Calculated properties

[r²SCAN] monoclinic CSi3 in P2/m: volume of the conventional unit cell (Z = 2) = 109.1 Å³
[r²SCAN] tetragonal GaRh2BaAs in I4mm: volume of the conventional unit cell (Z = 2) = 213.6 Å³, volume per atom = 21.36 Å³
[PET-OMAD-S (machine-learned potential)] orthorhombic ZnMg4O5 in Immm: volume of the conventional unit cell = 188.9 Å³, number of formula units Z = 2
[r²SCAN] tetragonal Ca2Na2CsF7 in I4/mmm: volume of the conventional unit cell = 387.6 Å³, number of formula units Z = 2, volume per atom = 16.15 Å³
[PET-MAD-S 1.6 (machine-learned potential)] monoclinic HgIn4Se3 in P2/c: volume of the conventional unit cell (Z = 2) = 413.3 Å³
[MACE-MPA-0 (machine-learned potential)] delafossite InCuO2 in R-3m: volume of the conventional unit cell (hexagonal axes, 12 atoms) = 172.8 Å³, volume per atom = 14.40 Å³
[r²SCAN+U] monoclinic VCoO3 in Cc: volume of the conventional unit cell (Z = 4) = 198.2 Å³
[GGA-PBE] CsTaO3 in C2/m: volume of the conventional unit cell = 732.8 Å³, number of formula units Z = 8
[r²SCAN] Cd3HgZn2Te6 in P3m1: volume of the conventional unit cell (Z = 1) = 396.2 Å³, volume per atom = 33.02 Å³
[GGA-PBEsol] tetragonal HgK2O2 in I4/mmm: volume of the conventional unit cell (10 atoms) = 208.4 Å³
[MACE-MPA-0 (machine-learned potential)] monoclinic RuOsMg2O8 in P2: volume of the conventional unit cell = 134.2 Å³, number of atoms in the cell = 12, volume per atom = 11.18 Å³
[r²SCAN+rVV10] monoclinic Sn2As2Te5 in Cm: volume of the conventional unit cell (Z = 2) = 533.2 Å³
[r²SCAN] tetragonal InCu2Ta2 in P4/nmm: volume of the conventional unit cell = 163.3 Å³, number of atoms in the cell = 10
[DFT-LDA] body-centered cubic Nb: volume of the conventional unit cell = 34.39 Å³, number of atoms in the cell = 2
[MACE-MPA-0 (machine-learned potential)] alpha-quartz GeO2 in P3221: volume of the conventional unit cell = 129.3 Å³, number of formula units Z = 3, volume per atom = 14.36 Å³
[LC-ωPBE] cubic Ga6Sr4O12Te in I-43m: volume of the conventional unit cell (Z = 2) = 884.1 Å³, volume per atom = 19.22 Å³